Compound  Space group  Case  Functional  Calculated band gap [eV]
Al2Cd3Si3O12 garnet  -  -  DFT-HSE06  4.96
YPSe  Pnma  -  DFT-HSE06  0.34
Fe3Ta  Pm-3m, No. 221  -  DFT (LDA)  0.00
CdClI  Cm, No. 8  ordered, space group Cm, 50% unlike pairs  HSE06+D3  3.07
C4H4BrKN2O3  P21/c, No. 14  -  r²SCAN+rVV10  3.63
GaIn3Sb4  I-42m, No. 121  under uniaxial strain of +2% in the [110] direction  DFT-HSE06  0.20
Pt3Ti3Ge2Si (100) surface  Imm2, No. 44  film 8.3 angstroms in thickness  DFT-HSE06  0.31
Al5As3S3  Cm, No. 8  -  DFT-HSE06  2.35